Simulation summary

| Crystal | Symmetry | Theory | Result |
|---|---|---|---|
| melanotekite (Fe$_2$Pb$_2$Si$_2$O$_9$) | - | r2SCAN+U | modulus of elasticity in shear 53 GPa; Young's modulus (Y) 133 GPa |
| olivine-type GaYCaO$_4$ | - | r2SCAN | modulus of elasticity in shear 60.1 GPa; Young's modulus (Y) 156 GPa; Poisson's ratio (μ) 0.30; mass density 4.43 g/cm^3; hydrostatic bulk modulus 128 GPa; elastic anisotropy index Aᵁ 0.07 |
| tetragonal RhSr$_2$O$_4$ | No. 139 | r2SCAN | modulus of elasticity in shear 70 GPa; Young's modulus (Y) 180 GPa |
| orthorhombic GaFe$_{14}$Mn | No. 65 | r2SCAN | modulus of elasticity in shear 53 GPa |
| tetragonal Zn$_2$Cu$_4$MnMg | No. 123 | r2SCAN | modulus of elasticity in shear 36.5 GPa; Young's modulus (Y) 98.7 GPa; Poisson's ratio (μ) 0.35; mass density 7.31 g/cm^3; hydrostatic bulk modulus 111 GPa; elastic anisotropy index Aᵁ 12 |
| triclinic C$_7$H$_3$Cl$_2$NO$_4$ | No. 2 | r2SCAN+rVV10 | modulus of elasticity in shear 6.8 GPa; Young's modulus (Y) 17.7 GPa; Poisson's ratio (μ) 0.30; mass density 1.87 g/cm^3; hydrostatic bulk modulus 13.1 GPa; elastic anisotropy index Aᵁ 8.3 |
| rhombohedral Bi$_2$Sn$_4$Sb | No. 166 | r2SCAN+rVV10 | modulus of elasticity in shear 26.9 GPa; Young's modulus (Y) 67.8 GPa; Poisson's ratio (μ) 0.26; mass density 7.97 g/cm^3; hydrostatic bulk modulus 47.0 GPa; elastic anisotropy index Aᵁ 1.5 |
| orthorhombic Sc$_4$SiS$_2$ | No. 63 | r2SCAN | modulus of elasticity in shear 52 GPa; Young's modulus (Y) 132 GPa |
| tetragonal Al$_2$AuTa | No. 123 | r2SCAN | modulus of elasticity in shear 75.5 GPa; Young's modulus (Y) 196 GPa; Poisson's ratio (μ) 0.30; mass density 11.2 g/cm^3; hydrostatic bulk modulus 162 GPa; elastic anisotropy index Aᵁ 0.20 |
| tetragonal MoTi$_3$C$_4$ | No. 139 | r2SCAN | modulus of elasticity in shear 216 GPa; Young's modulus (Y) 519 GPa; Poisson's ratio (μ) 0.20; mass density 5.91 g/cm^3; hydrostatic bulk modulus 290 GPa; elastic anisotropy index Aᵁ 0.03 |
| Li2TeS3 | P21/c | r2SCAN | modulus of elasticity in shear 19.1 GPa; Young's modulus (Y) 46.0 GPa; Poisson's ratio (μ) 0.20; mass density 3.19 g/cm^3; hydrostatic bulk modulus 25.8 GPa; elastic anisotropy index Aᵁ 0.07 |
| trigonal SnSc$_5$B$_8$Sb | No. 156 | r2SCAN+rVV10 | modulus of elasticity in shear 111 GPa; Young's modulus (Y) 260 GPa |
| sodalite-type Li$_4$Be$_3$P$_3$O$_{12}$Cl | - | r2SCAN | modulus of elasticity in shear 47.3 GPa; Young's modulus (Y) 117 GPa; Poisson's ratio (μ) 0.23; mass density 2.42 g/cm^3; hydrostatic bulk modulus 73.1 GPa; elastic anisotropy index Aᵁ 0.17 |
| V3W3Al2 | R32 | r2SCAN | modulus of elasticity in shear 95.8 GPa; Young's modulus (Y) 250 GPa; Poisson's ratio (μ) 0.31; mass density 10.9 g/cm^3; hydrostatic bulk modulus 217 GPa; elastic anisotropy index Aᵁ 0.43 |
| ScMg4Zn5 | P4/mmm | r2SCAN | modulus of elasticity in shear 30.4 GPa; Young's modulus (Y) 78.2 GPa; Poisson's ratio (μ) 0.29; mass density 4.44 g/cm^3; hydrostatic bulk modulus 61.3 GPa; elastic anisotropy index Aᵁ 4.0 |
| monoclinic ScZn$_2$AsO$_6$ | No. 15 | r2SCAN | modulus of elasticity in shear 59.1 GPa; Young's modulus (Y) 158 GPa; Poisson's ratio (μ) 0.34; mass density 5.22 g/cm^3; hydrostatic bulk modulus 160 GPa; elastic anisotropy index Aᵁ 1.8 |
| orthorhombic Sc$_2$TeSe$_2$ | No. 70 | r2SCAN+rVV10 | modulus of elasticity in shear 32 GPa; Young's modulus (Y) 79 GPa |
| Sc2TiAgN | P4/mmm | r2SCAN | modulus of elasticity in shear 84.1 GPa; Young's modulus (Y) 206 GPa; Poisson's ratio (μ) 0.23; mass density 5.32 g/cm^3; hydrostatic bulk modulus 125 GPa; elastic anisotropy index Aᵁ 0.04 |
| ZnZrF6 | Fm-3m | r2SCAN | modulus of elasticity in shear 33.4 GPa; Young's modulus (Y) 89.2 GPa; Poisson's ratio (μ) 0.34; mass density 3.44 g/cm^3; hydrostatic bulk modulus 90.4 GPa; elastic anisotropy index Aᵁ 3.1 |
| monoclinic Fe$_{10}$CoMg$_4$O$_{20}$ | No. 15 | r2SCAN+U | modulus of elasticity in shear 81 GPa; Young's modulus (Y) 212 GPa |
| trigonal MgBa$_2$F$_6$ | No. 164 | r2SCAN | modulus of elasticity in shear 39.4 GPa; Young's modulus (Y) 101 GPa; Poisson's ratio (μ) 0.29; mass density 5.34 g/cm^3; hydrostatic bulk modulus 79.4 GPa; elastic anisotropy index Aᵁ 0.15 |
| MnRhTaO6 | P42nm | r2SCAN+U | modulus of elasticity in shear 102 GPa; Young's modulus (Y) 270 GPa; Poisson's ratio (μ) 0.32; mass density 7.62 g/cm^3; hydrostatic bulk modulus 245 GPa; elastic anisotropy index Aᵁ 2.4 |
| monoclinic Ir$_3$Te$_4$S$_2$ | No. 12 | r2SCAN | modulus of elasticity in shear 59.1 GPa; Young's modulus (Y) 149 GPa; Poisson's ratio (μ) 0.26; mass density 9.82 g/cm^3; hydrostatic bulk modulus 102 GPa; elastic anisotropy index Aᵁ 0.42 |
| tetragonal Al$_2$Y$_4$O | No. 139 | r2SCAN | modulus of elasticity in shear 41.3 GPa; Young's modulus (Y) 104 GPa; Poisson's ratio (μ) 0.26; mass density 4.19 g/cm^3; hydrostatic bulk modulus 70.2 GPa; elastic anisotropy index Aᵁ 0.68 |